DFT (r2SCAN) gives tetragonal InPtTeO6 (space group No. 102) a resistivity–mean free path product along the worst axis of 202 ×10⁻¹⁶ Ω m².

HSE06 + SOC predicts that hole transport in cubic Ga4Sb3As (space group No. 215) has an absolute Seebeck coefficient S(T = 300 K) at doping level N = 1e+18 cm⁻³ of 390 uV/K, an absolute Seebeck coefficient S(T = 300 K) at doping level N = 1e+19 cm⁻³ of 202 uV/K and an absolute Seebeck coefficient S(T = 300 K) at doping level N = 1e+20 cm⁻³ of 69 uV/K.

hybrid DFT (HSE06) gives orthorhombic MnNa3H7 (space group No. 42) a maximum magnitude of the atomic-sphere moment μ(Mn) of 0.87 μB.

r2SCAN+rVV10 gives C15H8OCl4 (space group P1) a conduction-band effective mass at 11° to the b direction of 3.4 mₑ, an effective mass mn* for electrons 17° away from [111] of 7.3 mₑ and an electron effective mass me* at 24° from a of 9.0 mₑ.

DFT (r2SCAN) predicts that 2H-barium manganese trioxide (space group No. 194) has a magnetic transition temperature from mean-field theory (MFT) of 570 K and a Curie-Weiss temperature θCW of -528 K.

r2SCAN+rVV10 gives tetragonal SnCa3Te4 (space group No. 123) (remark: without LO-TO splitting) a highest Γ-point phonon frequency of 178 cm⁻¹.

r2SCAN+U+rVV10 gives triclinic VO(SO4)·6H2O (space group No. 2) a minimum H–O interatomic distance of 0.97 Å, a minimum S–O interatomic distance of 1.47 Å and a minimum V–O interatomic distance of 1.60 Å.

Experiment gives InAs (F-43m) a formation enthalpy of -58.6 kJ/mol, or -0.304 eV/atom (298 K). r2SCAN+rVV10 gives tetragonal indium monoarsenide (space group No. 136) a formation energy from the elements of -0.3 eV atom⁻¹.

AM05 gives tetragonal Pd2ScYMg (space group No. 119) (remark: doubtful: it includes the strain energy of another functional's geometry) a formation energy from the elements of -0.6 eV atom⁻¹.

DFT (r2SCAN) predicts that chlorine on an interstitial interface site of a TiGe2(010) film on Ge(001) (1.24×10¹⁴/cm²) (remark: another sort of site lies lower; the Fermi level reaches a band edge; an idealized interface; this method failed its lab check) has a Schottky barrier height for electrons, φBn of 0.30 eV and a φB,p of 0.05 eV.

r2SCAN+rVV10 with HSE06 band edges predicts that an Au2O3(100) [Fdd2]/ZrSiO4(100) [I41/amd] junction has an Ev(Au2O3) - Ev(ZrSiO4) of 1.32 eV and an Ec(Au2O3) - Ec(ZrSiO4) of -2.67 eV.

r2SCAN + SOC gives BaLaS2F (space group P4/nmm) a hole-band spin splitting of 0.00 meV, a spin-splitting parameter α of the valence band of 0.00 eV Å, a conduction-band spin splitting of 0.00 meV and a spin-splitting strength α in the conduction band of 0.00 eV Å.

DFT (r2SCAN) gives the dilute limit of Pt doping in gamma-titanium monoaluminide (space group No. 123) (remark: it replaces Al) a solution energy at the solubility limit of -0.02 eV and a relaxation volume ΔV_rel of -1.1 Å³ per solute atom.

DFT (PBEsol) predicts that tetragonal ZrCs2Br5Cl (space group No. 107) (remark: doubtful) has a CBM effective mass of 1.45 mₑ.

r2SCAN and HSE06 predicts that La3CuO6 (space group Cmc21) has a high-frequency dielectric constant of 4.61, an ionic dielectric constant of 13.4, an index of refraction of 2.15, a double refraction of 0.073, a below-bandgap Fresnel reflectance of 0.133 and an αel of 20.6 Å³ per formula unit.

r2SCAN+U predicts that MnGa2O4 (space group Imma) (remark: without scattering by spins) has a κL along a at 300 K (BTE, r2SCAN+U) of 15.97 W/(m K), a lattice contribution to the thermal conductivity along b at 300 K (Peierls–Boltzmann equation, r2SCAN with a Hubbard U correction) of 16.57 W/(m K), a r²SCAN+U Boltzmann transport lattice thermal conductivity κ_lat along [001] at 300 K of 17.32 W/(m K), a lattice thermal conductivity along the most conductive direction at 300 K (BTE, r2SCAN+U) of 17.32 W/(m K) and an average lattice thermal conductivity of the isotopically pure crystal at 300 K (BTE, r2SCAN+U) of 16.70 W/(m K).

r2SCAN+rVV10 gives monoclinic ScRbGeS4 (space group No. 11) an atomic volume of 25 Å³ per atom.

DFT (r2SCAN) gives antiperovskite SnY3C an unscreened plasma frequency of 3.15 eV, a root mean square (RMS) electron velocity on the Fermi surface of 4.49 ×10⁵ m/s and an interconnect figure of merit ρλ of 22.6 ×10⁻¹⁶ Ω m².

DFT (r2SCAN) predicts that rhombohedral La2NCl (space group No. 166) has an average Bader volume per La atom of 23.1 Å^3, an average Bader volume per N atom of 15.4 Å^3 and an average Bader volume per Cl atom of 26.5 Å^3.

DFT (r2SCAN) gives trigonal BiSnAu4La2 (space group No. 164) a bandwidth of hyperbolic dispersion of 0.00 eV and a mean imaginary part of the interband dielectric function from 800 to 2500 nm of 38.

DFT (r2SCAN) gives a random substitutional alloy of Ru0.25Co0.75Si (space group No. 198) a theoretical density of 7.22 g/cm³.

DFT (LDA) gives LiYC (space group F-43m) a hole conductivity effective mass (directional harmonic mean) of 0.933 mₑ.

DFT (r2SCAN) gives Ba2RhPd (space group R-3m) (remark: the magnetic order is undecided) a net magnetic moment μ of 0.1 μ_B/atom.

hybrid DFT (HSE06) gives hexagonal ZnKAs (space group No. 187) a high-frequency dielectric constant of 7.46, an index of refraction of 2.73, a double refraction of 0.995, a below-bandgap Fresnel reflectance of 0.215 and an αel of 12.6 Å³ per formula unit.